DFT results

r2SCAN+rVV10 run on C10H12N2O7 in P1 finished: electron density-of-states effective mass = 5.2 m_0, N_c at 300 K = 3e+20 cm^-3, energy offset of the second conduction band from the first = 0.92 eV, effective mass (holes) = 6.0 m_0, hole density-of-states effective mass = 7.7 m_0, VB effective density of states at 300 K = 5.3e+20 cm^-3
r2SCAN+rVV10 run on MnSeS in R3m, no. 160, at T = 600 K finished: median phonon MFP for thermal transport = 33 nm, median v_g of heat-carrying phonons = 2.8 km s⁻¹, median lifetime of heat-carrying phonons = 9.4 ps